| Crystal | Space group | Method | Remark | Net moment [μB per atom] |
|---|---|---|---|---|
| chalcopyrite copper aluminium ditelluride | - | HSE06+D3 | - | 0.00 |
| Ce2Cu2Hg | Cmmm, #65 | DFT-HSE06 | the magnetic order is undecided | 0.00 |